Simulation summary

cubic TiW2 (Fd-3m)
functional: SevenNet-l3i5 (machine-learned potential)
unit cell volume: 418.6 Å³
number of formula units Z: 8

HgZnS2 (Cm)
functional: DFT (PBE)
unit cell volume: 559.8 Å³
number of formula units Z: 6

monoclinic CsY2InSe4 (Pm)
functional: DFT (r2SCAN)
unit cell volume: 259.0 Å³
number of atoms in the cell: 8
volume per atom: 32.37 Å³

orthorhombic Ta3Nb2N5 (Amm2)
functional: DFT-LDA
unit cell volume: 209.1 Å³
number of atoms in the cell: 20

KCl (potassium chloride)
functional: r²SCAN0
unit cell volume (Z = 4): 248.9 Å³

cubic ScMnNi4 (F-43m)
functional: DFT (PBEsol)
unit cell volume (Z = 4): 297.6 Å³

ScGe (Cmcm)
functional: DFT (r2SCAN)
unit cell volume: 152.4 Å³
number of atoms in the cell: 8

Co2Ni2GeSi3 (Pm)
functional: MACE-MPA-0 (machine-learned potential)
unit cell volume: 97.83 Å³
number of formula units Z: 1